DFT results

[DFT-r2SCAN] ZrRhPtGa [I-4m2, No. 119]: energy above hull (E_hull) = 61 meV/atom, cohesive energy (E_coh) = 5.87 eV per atom, electronic density of states at the Fermi level N(E_F) = 0.14 per eV per atom, unenhanced Sommerfeld coefficient γ = 1.32 mJ/(mol K²), ρ_calc = 11.95 g cm⁻³, energy of formation including the spin-orbit interaction = -0.946 eV per atom
[DFT-r2SCAN] YMgPtZn [F-43m, No. 216]: energy above hull (E_hull) = 103 meV/atom, cohesive energy (E_coh) = 3.96 eV per atom, electronic density of states at the Fermi level N(E_F) = 0.50 per eV per atom, unenhanced Sommerfeld coefficient γ = 4.68 mJ/(mol K²), ρ_calc = 8.13 g cm⁻³, energy of formation including the spin-orbit interaction = -0.703 eV per atom